DFT results

Ga2AlN3 (Cmc21) was studied in DD-RSH-CAM with spin-orbit coupling, where its computed DD-RSH-CAM E<sub>g</sub>(min. direct) − E<sub>g</sub>(fundamental) equals 0.00 eV.

ThGeO<sub>4</sub> (I4<sub>1</sub>/a) was studied in DD-RSH-CAM with spin-orbit coupling, where its computed DD-RSH-CAM E<sub>g</sub>(min. direct) − E<sub>g</sub>(fundamental) equals 0.00 eV.